First-principles data

Crystal, Symmetry, Method, Unit cell volume (Z = 2) [Å³], Volume per atom [Å³]
VPt, "P4/nmm, No. 129", r²SCAN+SOC, 57.66, 14.42